Calculated properties

* Nd1 P5 (space group P2$_1$/m, monoclinic), (010) facet, terminated by a half-occupied layer of NdP over P: r²SCAN out-of-plane displacement of outer neodymium atoms (positive away from the slab centre) -0.58 Å, out-of-plane displacement of outer phosphorus atoms (positive away from the slab centre) 0.20 Å
* CsNiTiOF5 (space group Imma): r2SCAN+U DOS effective mass m$_d$* of the conduction band 6.8 mₑ, electron effective density of states (Nc) at 300 K 4.5e+20 per cm³, spacing of the two lowest conduction bands in the spin channel of the CBM 0.00 eV, effective mass (holes) 5.2 mₑ, DOS effective mass m*$_{DOS}$ (holes) 8.7 mₑ, effective density of states in the valence band at 300 K 6.4e+20 per cm³
* Bi1 Co1 La3 (space group I4/mcm, tetragonal): r2SCAN+rVV10 electron occupation of the 6s subshell per bismuth atom 1.7, centre of gravity of the occupied Bi 6s states with respect to the Fermi energy -10.96 eV, electron occupation of the 6p subshell per bismuth atom 3.7, centre of gravity of the occupied Bi 6p states with respect to the Fermi energy -2.56 eV
* S2 Sc5 Se6 (space group P4$_3$32, cubic), (100) facet: r²SCAN (remark: on (100), with the saddle 0.45 eV below the gas) dissociative adsorption barrier of gas-phase H$_2$O (r2SCAN) 0.00 eV
* Ge1 Se1 Sn1 (space group P4/nmm, tetragonal): HSE06 computed band gap 0.0 eV
* Cu1 F2 Mo1 O3 (space group P2$_1$/m, monoclinic): r²SCAN total magnetic moment per atom 0.0 μB/atom
* RuAl$_2$(001) covered by VB$_2$(10$\bar{1}$1): r2SCAN+rVV10 with HSE06 band edges (remark: this method failed a lab check: a barrier's change between two metals on one substrate) φ$_{Bn}$ 0.52 eV, φ$_{Bp}$ 0.07 eV
* C1 Fe2 Si2 Y2 (space group C2/m, monoclinic), under 6 GPa: r²SCAN near-Fermi-level density of states (DOS, window half-width ≈ 0.2 eV) 0.424 states/eV per atom
* TaNb3S8 (space group C2/m): HSE06+D3(BJ) (remark: without LO-TO splitting) highest optical phonon frequency at Γ 429 1/cm
* O3 Pd1 Sr1 (space group C2/m, monoclinic): GGA-PBEsol (remark: without LO-TO splitting) highest optical phonon frequency at Γ 612 1/cm
* Ca3Pt8Ga (space group R3m): r²SCAN interband part of Im ε(ω) at a photon energy of 0.5 eV 70, interband part of Im ε(ω) at a photon energy of 0.75 eV 42, interband part of Im ε(ω) at a photon energy of 1 eV 35, interband part of Im ε(ω) at a photon energy of 1.25 eV 28, interband part of Im ε(ω) at a photon energy of 1.5 eV 23, interband part of Im ε(ω) at a photon energy of 2 eV 23
* Ag2 Sn1 Te3 (space group Cmc2$_1$, orthorhombic): r2SCAN+rVV10 mean Bader atomic volume of silver 25.4 Å3, mean Bader atomic volume of tin 26.6 Å3, mean Bader atomic volume of tellurium 40.1 Å3
* Ge5 La5 Pt2 (space group C2/m, monoclinic): r²SCAN reflectance at a wavelength of 450 nm 46 %, reflectance at a wavelength of 550 nm 47 %, reflectance at a wavelength of 633 nm 46 %, reflectance at a wavelength of 650 nm 47 %
* In1 O8 P2 Sc1 (space group I$\bar{4}$m2, tetragonal), 600 K: r²SCAN phonon frequency at 50% of cumulative κ$_{lat}$ (grain size 100 nm) 104 1/cm, phonon frequency at 90% of cumulative κ$_{lat}$ (grain size 100 nm) 370 1/cm
* Cu2 Ge1 S4 Sr1 (space group C2, monoclinic): r²SCAN computed minimum vertical gap between the valence and conduction bands 1.19 eV
* O1 Sc6 Zr2 (space group P$\bar{3}$m1, trigonal): r²SCAN bulk modulus 76 GPa